Formula & Symmetry & Method & Result \\
\hline
La2 O5 S2 Ti2 & I4/mmm & r2SCAN & per-atom electron population of the occupied O(2p) states 4.8; centre of gravity of the occupied O 2p states with respect to the top of the valence band -3.55 eV; per-atom electron population of the occupied S(3p) states 4.6; centre of gravity of the occupied S 3p states with respect to the top of the valence band -1.43 eV \\
Ge1 Ni1 V6 & Pm$\bar{3}$ & r2SCAN & per-atom electron population of the occupied Ge(4p) states 3.2; DOS-weighted average of E − E$_F$ over occupied Ge 4p states -3.94 eV \\
Cd(SeH)Br & C2/m & r²SCAN+rVV10 & per-atom electron population of the occupied Br(4p) states 5.6; centre of gravity of the occupied Br 4p states with respect to the top of the valence band -1.87 eV \\
Hg3 O6 Te1 & Ia$\bar{3}$ & r2SCAN & per-atom electron population of the occupied O(2p) states 5.1; centre of gravity of the occupied O 2p states with respect to the top of the valence band -2.70 eV \\
Ag(C8H6ON4S)(PF6) & Cm & r²SCAN+rVV10 & per-atom electron population of the occupied O(2p) states 4.8; centre of gravity of the occupied O 2p states with respect to the top of the valence band -4.19 eV; per-atom electron population of the occupied N(2p) states 3.3; centre of gravity of the occupied N 2p states with respect to the top of the valence band -5.21 eV; per-atom electron population of the occupied H(1s) states 0.6; centre of gravity of the occupied H 1s states with respect to the top of the valence band -6.99 eV \\
Au4 Cu8 Ga1 & Pmm2 & r2SCAN & per-atom electron population of the occupied Ga(4p) states 2.6; DOS-weighted average of E − E$_F$ over occupied Ga 4p states -3.86 eV \\
Li2TlPuO6 & R3 & r2SCAN & per-atom electron population of the occupied Tl(6s) states 0.8; centre of gravity of the occupied Tl 6s states with respect to the top of the valence band -5.38 eV; per-atom electron population of the occupied Tl(6p) states 0.7; centre of gravity of the occupied Tl 6p states with respect to the top of the valence band -3.26 eV; per-atom electron population of the occupied Pu(6d) states 1.7; centre of gravity of the occupied Pu 6d states with respect to the top of the valence band -3.29 eV \\
Cu1 Fe1 O6 Sr2 & P4/mmm & r²SCAN+U & per-atom electron population of the occupied Cu(3d) states 8.9; DOS-weighted average of E − E$_F$ over occupied Cu 3d states -4.43 eV; per-atom electron population of the occupied Fe(3d) states 5.6; DOS-weighted average of E − E$_F$ over occupied Fe 3d states -5.66 eV; per-atom electron population of the occupied O(2p) states 5.0; DOS-weighted average of E − E$_F$ over occupied O 2p states -2.24 eV \\
LiCdNp2O8 & Cmm2 & r²SCAN+U & per-atom electron population of the occupied Cd(4d) states 9.9; centre of gravity of the occupied Cd 4d states with respect to the top of the valence band -6.58 eV; per-atom electron population of the occupied Np(6d) states 1.6; centre of gravity of the occupied Np 6d states with respect to the top of the valence band -3.52 eV; per-atom electron population of the occupied Np(5f) states 3.5; centre of gravity of the occupied Np 5f states with respect to the top of the valence band -1.91 eV \\
YFeCoB2 & I-4m2 & r2SCAN & per-atom electron population of the occupied B(2p) states 2.6; DOS-weighted average of E − E$_F$ over occupied B 2p states -3.31 eV \\
Al7 La3 Zn2 & R$\bar{3}$m & r2SCAN & per-atom electron population of the occupied Al(3p) states 2.3; DOS-weighted average of E − E$_F$ over occupied Al 3p states -3.21 eV \\
Cu4 Mg1 Sn1 & F$\bar{4}$3m & r2SCAN & per-atom electron population of the occupied Cu(3d) states 9.8; DOS-weighted average of E − E$_F$ over occupied Cu 3d states -3.08 eV; per-atom electron population of the occupied Sn(5s) states 1.6; DOS-weighted average of E − E$_F$ over occupied Sn 5s states -7.75 eV; per-atom electron population of the occupied Sn(5p) states 3.6; DOS-weighted average of E − E$_F$ over occupied Sn 5p states -3.55 eV \\
La3HfAs4 & Cmmm & r²SCAN+rVV10 & per-atom electron population of the occupied La(5d) states 2.0; per-atom electron population of the occupied La(4f) states 0.2; DOS-weighted average of E − E$_F$ over occupied La 4f states -1.98 eV; per-atom electron population of the occupied Hf(5d) states 2.7; per-atom electron population of the occupied As(4s) states 1.5; DOS-weighted average of E − E$_F$ over occupied As 4s states -10.62 eV \\
Hg2 Li2 O6 Te1 & C2/m & r2SCAN & per-atom electron population of the occupied Hg(5d) states 9.7; centre of gravity of the occupied Hg 5d states with respect to the top of the valence band -5.76 eV; per-atom electron population of the occupied Te(5s) states 0.7; centre of gravity of the occupied Te 5s states with respect to the top of the valence band -9.08 eV; per-atom electron population of the occupied Te(5p) states 1.3; centre of gravity of the occupied Te 5p states with respect to the top of the valence band -4.91 eV \\
Ag1 Au4 Ga2 La1 & R$\bar{3}$m & r2SCAN & per-atom electron population of the occupied Au(5d) states 9.6; DOS-weighted average of E − E$_F$ over occupied Au 5d states -4.76 eV; per-atom electron population of the occupied Ga(4s) states 1.4; DOS-weighted average of E − E$_F$ over occupied Ga 4s states -6.41 eV; per-atom electron population of the occupied Ga(4p) states 2.4; DOS-weighted average of E − E$_F$ over occupied Ga 4p states -3.52 eV \\
Au1 Ni1 Pd1 Ti1 & I$\bar{4}$m2 & r2SCAN & per-atom electron population of the occupied Au(5d) states 9.6; DOS-weighted average of E − E$_F$ over occupied Au 5d states -5.44 eV \\
Cd1 Li2 Se4 Sn1 & Pna2$_1$ & r²SCAN+rVV10 & per-atom electron population of the occupied Cd(4d) states 10; centre of gravity of the occupied Cd 4d states with respect to the top of the valence band -7.55 eV; per-atom electron population of the occupied Sn(5s) states 1.2; centre of gravity of the occupied Sn 5s states with respect to the top of the valence band -7.56 eV; per-atom electron population of the occupied Sn(5p) states 2.0; per-atom electron population of the occupied Se(4p) states 4.9 \\
C18H18N8Pd & P-1 & r²SCAN+rVV10 & per-atom electron population of the occupied H(1s) states 0.7; centre of gravity of the occupied H 1s states with respect to the top of the valence band -5.65 eV \\
Au1 Nb1 Rh1 Zn1 & P4mm & r2SCAN & per-atom electron population of the occupied Zn(3d) states 10; DOS-weighted average of E − E$_F$ over occupied Zn 3d states -7.45 eV \\
Au2 Br11 Cs3 & P2$_1$/c & r²SCAN+rVV10 & per-atom electron population of the occupied Cs(5p) states 6.0; centre of gravity of the occupied Cs 5p states with respect to the top of the valence band -6.52 eV; per-atom electron population of the occupied Au(5d) states 9.2; centre of gravity of the occupied Au 5d states with respect to the top of the valence band -3.71 eV; per-atom electron population of the occupied Br(4p) states 5.4; centre of gravity of the occupied Br 4p states with respect to the top of the valence band -1.44 eV \\
GdPdSb & P63mc & r2SCAN & per-atom electron population of the occupied Sb(5s) states 1.5; DOS-weighted average of E − E$_F$ over occupied Sb 5s states -10.28 eV; per-atom electron population of the occupied Sb(5p) states 3.7; DOS-weighted average of E − E$_F$ over occupied Sb 5p states -3.42 eV \\
Hf1 Nb1 & Imma & r2SCAN & per-atom electron population of the occupied Hf(5d) states 2.9; DOS-weighted average of E − E$_F$ over occupied Hf 5d states -1.55 eV; per-atom electron population of the occupied Nb(4d) states 4.4; DOS-weighted average of E − E$_F$ over occupied Nb 4d states -1.53 eV \\
In3 Pt2 Sc2 Ti1 & Amm2 & r2SCAN & per-atom electron population of the occupied Sc(3d) states 1.9; DOS-weighted average of E − E$_F$ over occupied Sc 3d states -2.40 eV; per-atom electron population of the occupied Ti(3d) states 2.8; DOS-weighted average of E − E$_F$ over occupied Ti 3d states -2.06 eV; per-atom electron population of the occupied Pt(5d) states 8.9; DOS-weighted average of E − E$_F$ over occupied Pt 5d states -3.92 eV \\
Sr2Cu3ZnAs4 & P-4m2 & r2SCAN & per-atom electron population of the occupied As(4p) states 4.3; DOS-weighted average of E − E$_F$ over occupied As 4p states -3.50 eV \\
Au4 Ca2 Ga3 Mn1 & P$\bar{4}$m2 & r2SCAN & per-atom electron population of the occupied Mn(3d) states 5.4; DOS-weighted average of E − E$_F$ over occupied Mn 3d states -3.55 eV; per-atom electron population of the occupied Au(5d) states 9.6; DOS-weighted average of E − E$_F$ over occupied Au 5d states -5.21 eV; per-atom electron population of the occupied Ga(4s) states 1.5; DOS-weighted average of E − E$_F$ over occupied Ga 4s states -6.56 eV \\
ordered RhIn$_{0.75}$Ga$_{0.25}$ & P4/mmm & r2SCAN & per-atom electron population of the occupied Rh(4d) states 8.5; DOS-weighted average of E − E$_F$ over occupied Rh 4d states -2.54 eV; per-atom electron population of the occupied In(5s) states 0.9; DOS-weighted average of E − E$_F$ over occupied In 5s states -7.01 eV; per-atom electron population of the occupied In(5p) states 2.0; DOS-weighted average of E − E$_F$ over occupied In 5p states -4.24 eV \\
Au2 Bi2 Mg5 & Cmce & r2SCAN & per-atom electron population of the occupied Au(5d) states 9.8; DOS-weighted average of E − E$_F$ over occupied Au 5d states -5.23 eV; per-atom electron population of the occupied Bi(6s) states 1.9; DOS-weighted average of E − E$_F$ over occupied Bi 6s states -11.08 eV; per-atom electron population of the occupied Bi(6p) states 4.4; DOS-weighted average of E − E$_F$ over occupied Bi 6p states -2.50 eV \\
AgTeS & P1 & r²SCAN+rVV10 & per-atom electron population of the occupied Ag(4d) states 9.9; centre of gravity of the occupied Ag 4d states with respect to the top of the valence band -4.11 eV; per-atom electron population of the occupied Te(5s) states 1.9; centre of gravity of the occupied Te 5s states with respect to the top of the valence band -11.56 eV; per-atom electron population of the occupied Te(5p) states 3.9; centre of gravity of the occupied Te 5p states with respect to the top of the valence band -3.67 eV \\
VPd4Pt3 & Immm & r2SCAN & per-atom electron population of the occupied V(3d) states 3.7; DOS-weighted average of E − E$_F$ over occupied V 3d states -2.36 eV; per-atom electron population of the occupied Pd(4d) states 9.3; DOS-weighted average of E − E$_F$ over occupied Pd 4d states -2.81 eV; per-atom electron population of the occupied Pt(5d) states 8.9; DOS-weighted average of E − E$_F$ over occupied Pt 5d states -3.57 eV \\
Al2 Hf1 Rh1 & Cmcm & r2SCAN & per-atom electron population of the occupied Hf(5d) states 2.9; DOS-weighted average of E − E$_F$ over occupied Hf 5d states -2.30 eV; per-atom electron population of the occupied Rh(4d) states 8.4; DOS-weighted average of E − E$_F$ over occupied Rh 4d states -3.04 eV; per-atom electron population of the occupied Al(3p) states 2.2; DOS-weighted average of E − E$_F$ over occupied Al 3p states -3.22 eV \\
Cu1 Ge3 Pt4 Sr2 & P$\bar{4}$m2 & r2SCAN & per-atom electron population of the occupied Pt(5d) states 9.1; DOS-weighted average of E − E$_F$ over occupied Pt 5d states -3.62 eV; per-atom electron population of the occupied Cu(3d) states 9.8; DOS-weighted average of E − E$_F$ over occupied Cu 3d states -2.53 eV; per-atom electron population of the occupied Ge(4s) states 1.6; DOS-weighted average of E − E$_F$ over occupied Ge 4s states -9.12 eV \\
Br8 Fe2 Rh1 & Cm & r²SCAN+U+rVV10 & per-atom electron population of the occupied Fe(3d) states 6.1; centre of gravity of the occupied Fe 3d states with respect to the top of the valence band -4.84 eV; per-atom electron population of the occupied Rh(4d) states 7.8; centre of gravity of the occupied Rh 4d states with respect to the top of the valence band -2.23 eV; per-atom electron population of the occupied Br(4p) states 5.4; centre of gravity of the occupied Br 4p states with respect to the top of the valence band -2.40 eV \\